Simulation summary

ordered InP0.25Sb0.75 (space group R3m) by MS-PBEl => mean density of states in a window of roughly ±0.2 eV centred on EF 0.043 states/eV per atom
Ta4Cr3 (space group P6/mmm) by HSE06 => mean density of states in a window of roughly ±0.2 eV centred on EF 0.521 states/eV per atom
LaAu2Zn2B (space group P4/mmm) by HSE06 => mean density of states in a window of roughly ±0.2 eV centred on EF 0.489 states/eV per atom
Ni3AuIn2 (space group P6/mmm) by EV93 => mean density of states in a window of roughly ±0.2 eV centred on EF 0.772 states/eV per atom
Ru4Ir4Ni (space group I4/mmm), (110) surface, 11.3 Å film by LDA => mean density of states in a window of roughly ±0.2 eV centred on EF 1.209 states/eV per atom
Sr2HfNbSe6 (space group P4/mmm) by PBEsol => mean density of states in a window of roughly ±0.2 eV centred on EF 0.318 states/eV per atom
Zr2SSe2Te (space group Cm), -1% uniaxial strain along [010] by GAM => mean density of states in a window of roughly ±0.2 eV centred on EF 0.112 states/eV per atom
Ag5Cu3 (space group Amm2), uniaxially strained by +0.8% along [010] by PBEsol => mean density of states in a window of roughly ±0.2 eV centred on EF 0.262 states/eV per atom, uniaxial stress (tension positive) 0.736 GPa
K2OsBr6 (space group Fm-3m) by MN15-L (remark: doubtful: the run may have ended in a false, metastable or unconverged electronic or spin state) => mean density of states in a window of roughly ±0.2 eV centred on EF 0.593 states/eV per atom, spin polarisation in the vicinity of the Fermi level -100 %, largest single-site spin moment (m_max) 1.650 Bohr magnetons
P4Te3 (space group R-3m) by MS-B86bl => mean density of states in a window of roughly ±0.2 eV centred on EF 0.171 states/eV per atom
TiNi5 (space group Cmmm), ε_biax = -0.75% in the (001) plane by LDA => mean density of states in a window of roughly ±0.2 eV centred on EF 1.001 states/eV per atom
L10 PtCd by TPSS => mean density of states in a window of roughly ±0.2 eV centred on EF 0.280 states/eV per atom, average Fermi velocity 10.03 10⁵ m/s, Drude ħω_p (rms average over x, y and z) 7.099 eV, Drude ħω_p (ab-plane component) 6.558 eV, c-axis unscreened plasma energy 8.075 eV, orientation-averaged ρλ product 11.04 10⁻¹⁶ Ω m²